First-principles data

formula & space group & method & result \\
\hline
2H-AgInO$_2$ & P6$_3$/mmc, no. 194 & r²SCAN & average phonon frequency of the Ag atoms 105 cm-1; average phonon frequency of the In atoms 174 cm-1; average phonon frequency of the O atoms 435 cm-1 \\
RbAuO$_2$ & Cmcm, no. 63 & r²SCAN & stiffness coefficient c$_{44}$ 17.8 GPa; stiffness coefficient c$_{55}$ 6.6 GPa; stiffness coefficient c$_{66}$ 7.0 GPa \\